First-principles data

When La6IrO12 [R-3] (at 300 K) is calculated with r2SCAN, the median free path (heat carriers) is 38 nm, the median speed (heat carriers) is 2.6 km/s and the median lifetime (heat carriers) is 16 ps.
When NdOF [Pnma, orthorhombic] (300 K) is calculated with r2SCAN, the median free path (heat carriers) is 6.5 nm, the median speed (heat carriers) is 2.3 km/s and the median lifetime (heat carriers) is 2.6 ps.